Computed values

| crystal | space group | functional | remark | conduction-band effective mass [m₀] |
|---|---|---|---|---|
| Au2RbSbSe4 | I222, orthorhombic | r²SCAN+rVV10 | - | 0.77 |
| SSe2 | P21/c, monoclinic | r²SCAN, without spin-orbit coupling, over all directions | - | 0.85 |
| C12H11ClN4O2 | P-1, triclinic | r²SCAN+rVV10 | - | 9.60 |
| Br6CuI2Na | P-1, triclinic | r²SCAN+rVV10 | - | 1.80 |
| NiO2Rb3 | P41212, tetragonal | r2SCAN | - | 5.40 |
| BaBe2Cl8Sn | R-3, rhombohedral | r²SCAN+rVV10 | - | 1.80 |
| BrFeN3O3 | P63mc, hexagonal | HSE06+D3 | doubtful | 7.00 |
| Bi4Te3Se3 | Cm | r²SCAN+rVV10 | - | 0.16 |